Computed values

Task: estimate the r2SCAN+SOC result for SrYAgTeSe2 (Cmcm, No. 63).
Answer: valence spin splitting 0.00 meV, valence spin splitting coefficient α 0.00 eV Å, conduction spin splitting 0.00 meV and conduction spin splitting coefficient α 0.00 eV Å

Q: What does r2SCAN+SOC give for ZnTiSb(PO4)3 (R3c)?
A: The valence spin splitting is 0.00 meV and the conduction spin splitting is 2 meV.

Task: estimate the r2SCAN+SOC result for monoclinic Rb2KYF6.
Answer: valence spin splitting 0.00 meV, valence spin splitting coefficient α 0.00 eV Å, conduction spin splitting 0.00 meV and conduction spin splitting coefficient α 0.00 eV Å

Q: What does r2SCAN+SOC give for Ca3ScTa3N8 (R-3m)?
A: The valence spin splitting is 0.00 meV, the valence spin splitting coefficient α is 0.00 eV Å, the conduction spin splitting is 0.00 meV and the conduction spin splitting coefficient α is 0.00 eV Å.

Q: What does r2SCAN+SOC give for CaPbGeO5 (C2/c, No. 15)?
A: The valence spin splitting is 0.00 meV, the valence spin splitting coefficient α is 0.00 eV Å, the conduction spin splitting is 0.00 meV and the conduction spin splitting coefficient α is 0.00 eV Å.

Task: estimate the r2SCAN+SOC result for Cs2BaI2Cl2 (I4/mmm, No. 139).
Answer: valence spin splitting 0.00 meV, valence spin splitting coefficient α 0.00 eV Å, conduction spin splitting 0.00 meV and conduction spin splitting coefficient α 0.00 eV Å

Task: estimate the r2SCAN+SOC result for AgBiCdF6 (P-6, No. 174).
Answer: valence spin splitting 140 meV, conduction spin splitting 19 meV and conduction spin splitting coefficient α 0.20 eV Å

Task: estimate the r2SCAN+SOC result for La3Al2RhO9 (P-3m1, No. 164).
Answer: valence spin splitting 0.00 meV, valence spin splitting coefficient α 0.00 eV Å, conduction spin splitting 0.00 meV and conduction spin splitting coefficient α 0.00 eV Å

Q: What does r2SCAN+SOC give for NaWSbO6 (Imma)?
A: The valence spin splitting is 0.00 meV, the valence spin splitting coefficient α is 0.00 eV Å, the conduction spin splitting is 0.00 meV and the conduction spin splitting coefficient α is 0.00 eV Å.

Q: What does r2SCAN+SOC give for Ba3Pb2(BO3)3Cl (C2221, No. 20)?
A: The valence spin splitting is 0.00 meV, the conduction spin splitting is 96 meV and the conduction spin splitting coefficient α is 0.51 eV Å.

Q: What does r2SCAN+SOC give for CsNaSiS3 (P-1, No. 2)?
A: The valence spin splitting is 0.00 meV, the valence spin splitting coefficient α is 0.00 eV Å, the conduction spin splitting is 0.00 meV and the conduction spin splitting coefficient α is 0.00 eV Å.

Task: estimate the r2SCAN+SOC result for potassium iododichloride (P21/c, No. 14).
Answer: valence spin splitting 0.00 meV, valence spin splitting coefficient α 0.00 eV Å, conduction spin splitting 0.00 meV and conduction spin splitting coefficient α 0.00 eV Å

Q: What does r2SCAN+SOC give for Na5Al(PO4)2F2 (P-3, No. 147)?
A: The valence spin splitting is 0.00 meV, the valence spin splitting coefficient α is 0.00 eV Å, the conduction spin splitting is 0.00 meV and the conduction spin splitting coefficient α is 0.00 eV Å.

Task: estimate the r2SCAN+SOC result for GeIrSe (P21/c, No. 14).
Answer: valence spin splitting 0.00 meV, valence spin splitting coefficient α 0.00 eV Å, conduction spin splitting 0.00 meV and conduction spin splitting coefficient α 0.00 eV Å

Task: estimate the r2SCAN+SOC result for Be2ICl3 (Cm).
Answer: valence spin splitting 22 meV, valence spin splitting coefficient α 0.17 eV Å and conduction spin splitting 0.00 meV

Task: estimate the r2SCAN+SOC result for K6MgS4 (P63mc, No. 186).
Answer: valence spin splitting 5 meV, valence spin splitting coefficient α 0.05 eV Å and conduction spin splitting 0.00 meV

Task: estimate the r2SCAN+SOC result for RbBBr4 (Pmn21).
Answer: valence spin splitting 0.00 meV, valence spin splitting coefficient α 0.11 eV Å and conduction spin splitting 0.00 meV

Task: estimate the r2SCAN+SOC result for (NO)(SO3Cl) (P21/c, No. 14).
Answer: valence spin splitting 0.00 meV, valence spin splitting coefficient α 0.00 eV Å, conduction spin splitting 0.00 meV and conduction spin splitting coefficient α 0.00 eV Å

Task: estimate the r2SCAN+SOC result for Fr2PdSe2 (Immm, No. 71).
Answer: valence spin splitting 0.00 meV, valence spin splitting coefficient α 0.00 eV Å, conduction spin splitting 0.00 meV and conduction spin splitting coefficient α 0.00 eV Å

Q: What does r2SCAN+SOC give for CuAsS2 (Pna21, No. 33)?
A: The valence spin splitting is 6 meV, the valence spin splitting coefficient α is 0.09 eV Å, the conduction spin splitting is 0.00 meV and the conduction spin splitting coefficient α is 0.07 eV Å.

Task: estimate the r2SCAN+SOC result for C16H28N2O16S2 (P-1, No. 2).
Answer: valence spin splitting 0.00 meV, valence spin splitting coefficient α 0.00 eV Å, conduction spin splitting 0.00 meV and conduction spin splitting coefficient α 0.00 eV Å

Q: What does r2SCAN+SOC give for AuO (P21/c, No. 14)?
A: The valence spin splitting is 0.00 meV, the valence spin splitting coefficient α is 0.00 eV Å, the conduction spin splitting is 0.00 meV and the conduction spin splitting coefficient α is 0.00 eV Å.

Q: What does r2SCAN+SOC give for BaYCuTe2S (Cmcm, No. 63)?
A: The valence spin splitting is 0.00 meV, the valence spin splitting coefficient α is 0.00 eV Å, the conduction spin splitting is 0.00 meV and the conduction spin splitting coefficient α is 0.00 eV Å.

Q: What does r2SCAN+SOC give for Li4RhNbO6 (C2, No. 5)?
A: The valence spin splitting is 4 meV, the valence spin splitting coefficient α is 0.08 eV Å and the conduction spin splitting is 33 meV.

Task: estimate the r2SCAN+SOC result for SnCl4·2H2O (Pbcn).
Answer: valence spin splitting 0.00 meV, valence spin splitting coefficient α 0.00 eV Å, conduction spin splitting 0.00 meV and conduction spin splitting coefficient α 0.00 eV Å

Task: estimate the r2SCAN+SOC result for LaSb3O9 (Cmcm, No. 63).
Answer: valence spin splitting 0.00 meV, valence spin splitting coefficient α 0.00 eV Å, conduction spin splitting 0.00 meV and conduction spin splitting coefficient α 0.00 eV Å

Task: estimate the r2SCAN+SOC result for C18H20CdN6O8 (P-1, No. 2).
Answer: valence spin splitting 0.00 meV, valence spin splitting coefficient α 0.00 eV Å, conduction spin splitting 0.00 meV and conduction spin splitting coefficient α 0.00 eV Å

Task: estimate the r2SCAN+SOC result for Na3LiTi2Se6 (C2/m, No. 12).
Answer: valence spin splitting 0.00 meV, valence spin splitting coefficient α 0.00 eV Å, conduction spin splitting 0.00 meV and conduction spin splitting coefficient α 0.00 eV Å

Task: estimate the r2SCAN+SOC result for Ba2LaAuO6 (Fm-3m, No. 225).
Answer: valence spin splitting 0.00 meV, valence spin splitting coefficient α 0.00 eV Å, conduction spin splitting 0.00 meV and conduction spin splitting coefficient α 0.00 eV Å

Task: estimate the r2SCAN+SOC result for Na2ThF6 (P321, No. 150).
Answer: valence spin splitting 6 meV, valence spin splitting coefficient α 0.09 eV Å and conduction spin splitting 0.00 meV

Q: What does r2SCAN+SOC give for C16H12N2O4S (P-1, No. 2)?
A: The valence spin splitting is 0.00 meV, the valence spin splitting coefficient α is 0.00 eV Å, the conduction spin splitting is 0.00 meV and the conduction spin splitting coefficient α is 0.00 eV Å.

Task: estimate the r2SCAN+SOC result for K3PaO4 (P2/c, No. 13).
Answer: valence spin splitting 0.00 meV, valence spin splitting coefficient α 0.00 eV Å, conduction spin splitting 0.00 meV and conduction spin splitting coefficient α 0.00 eV Å